Ba2GeSi (Amm2) by r2SCAN -> field gradient Vzz (Ge) -9.72 ×10²¹ V/m², field gradient's asymmetry (Ge) 0.73, quadrupole coupling size (Ge) 46.1 MHz, highest NQR line (Ge) 7.33 MHz, field gradient Vzz (Si) 3.09 ×10²¹ V/m², field gradient's asymmetry (Si) 0.93
Ba7Ti(BO3)6 (R-3) by r2SCAN -> field gradient Vzz (Ti) 0.38 ×10²¹ V/m², field gradient's asymmetry (Ti) 0.00, quadrupole coupling size (Ti) 2.26 MHz, highest NQR line (Ti) 0.485 MHz, field gradient Vzz (B) 2.55 ×10²¹ V/m², field gradient's asymmetry (B) 0.39
Be2PN3 (Cmc2_1) by r2SCAN -> field gradient Vzz (Be) 0.36 ×10²¹ V/m², field gradient's asymmetry (Be) 0.25, quadrupole coupling size (Be) 0.454 MHz, highest NQR line (Be) 0.229 MHz, field gradient Vzz (P) -5.05 ×10²¹ V/m², field gradient's asymmetry (P) 0.74
Li2InAlF6 (Imm2) by r2SCAN -> field gradient Vzz (Li) 0.095 ×10²¹ V/m², field gradient's asymmetry (Li) 0.24, quadrupole coupling size (Li) 0.092 MHz, highest NQR line (Li) 0.046 MHz, field gradient Vzz (In) 4.19 ×10²¹ V/m², field gradient's asymmetry (In) 0.96